Calculated properties

HSE06 + SOC predicts that conduction-band electrons in orthorhombic AgRhGeS4 [Imma] has a maximum PF/τ at room temperature with a Seebeck coefficient of at least 100 μV/K in magnitude of 3.3 ×10¹⁰ W/(m K² s) and a maximum PF/τ at 600 K with a Seebeck coefficient of at least 100 μV/K in magnitude of 37 ×10¹⁰ W/(m K² s).

r²SCAN gives YTi2Co9 [R-3m] a cell volume per atom of 13 Å3/atom.

r²SCAN gives cubic HfV4Mo [F-43m] a CIELAB lightness L* of 85, a CIELAB a* (+ red, − green) of -2, a CIE b* of 4 and a chroma C* of 5.

HSE06 + SOC gives positive charge carriers (holes) in trigonal Cu2MgS2 [P-3m1] a Seebeck coefficient S at room temperature and doping concentration 1e+18 cm⁻³ of 582 μV/K, a Seebeck coefficient S at room temperature and doping concentration 1e+19 cm⁻³ of 383 μV/K, a Seebeck coefficient S at room temperature and doping concentration 1e+20 cm⁻³ of 188 μV/K and a Seebeck coefficient S at room temperature and doping concentration 1e+21 cm⁻³ of 56 μV/K.

r²SCAN predicts that orthorhombic Y3Cu2 [Cmmm] has a reflectivity (450 nm) of 44 %, a reflectivity (550 nm) of 50 %, a reflectivity (633 nm) of 55 % and a reflectivity (650 nm) of 55 %.

r²SCAN predicts that orthorhombic Ca3Ag2Au2 [Cmmm] (remark: metallic, and in good metals electrons carry most of the heat) has a bulk/shear modulus ratio of 3.70, a longitudinal sound velocity vL of 3.01 km s⁻¹, a S-wave velocity VS of 1.34 km s⁻¹, a vm of 1.52 km s⁻¹, a T_Debye of 156 K and a lower limit of lattice thermal conductivity of 0.38 W/(m·K).

r²SCAN+DMFT at 600 K with U = 7.9 eV and a fixed double counting, paramagnetic gives orthorhombic Co8NiGe [Cmmm] (u: 7.9, double counting: fixed, bands: r2scan, kelvin: 600) a DMFT gap in the paramagnetic phase of 0.0 eV, a max. long-lived local moment mz (DMFT, PM phase) of 0.58 μ_B and a largest single-axis instantaneous local moment from dynamical mean-field theory of 1.56 μ_B.

r²SCAN+rVV10 predicts that monoclinic Tl2U2HfTe6 [C2/m] has a n(Hf 5d) per atom summed over filled states of 2.7, a n(Te 5s) per atom summed over filled states of 1.7, an occupied Te 5s band center relative to the Fermi level of -11.49 eV, a n(Te 5p) per atom summed over filled states of 4.4 and an occupied Te 5p band center relative to the Fermi level of -3.03 eV.

r²SCAN+rVV10 gives CaGaBi2 [P4/nmm] a magnitude of CQ(Ga) of 14.0 MHz and a maximum gallium nuclear quadrupole resonance (NQR) frequency of 7.01 MHz.

r²SCAN gives PuSbO5 [C2/c] an E_hull of 0.0 meV per atom, a cohesive energy of the solid of 5.12 eV/atom, a density ρ of 7.64 g/cm3 and a DFT+SOC formation energy of -2.298 eV/atom.

r²SCAN gives trigonal Ca2Ga6Al [P-3m1] a formation enthalpy of -0.4 eV/atom.

optPBE-vdW gives RhCuAl2 [P4/mmm] a cell volume per atom of 14 Å3/atom.

r²SCAN predicts that monoclinic KNaGdScS4 [P21/m] (remark: the magnetic order is undecided) has a maximum local moment m_max of 6.96 μ_B, a μ0M of 0.44 T and a lowest energy among non-FM spin configurations, referenced to FM of -1 meV per magnetic atom.

r²SCAN+rVV10 predicts that the (001) face of monoclinic Bi2MnSe4 [C2/m] has a surface electron affinity χ from a semilocal functional of 3.80 eV and a surface ionization potential (semilocal DFT) of 4.80 eV.

r²SCAN+rVV10 predicts that monoclinic Y5BiSe5 [C2/m] has an interband contribution to ε2 at 0.5 eV of 13, an interband contribution to ε2 at 0.75 eV of 6.1, an interband contribution to ε2 at 1 eV of 3.8, an interband contribution to ε2 at 1.25 eV of 2.0, an interband contribution to ε2 at 1.5 eV of 1.1 and an interband contribution to ε2 at 2 eV of 0.95.

r²SCAN+rVV10 gives monoclinic Ag2HgSnTe2Se2 [C2] a b-axis electron effective mass of 0.074 m₀, an electron effective mass in a direction tilted 16 degrees from the perpendicular to the ab plane of 0.075 m₀ and an electron mass 16° off the a-axis of 0.10 m₀.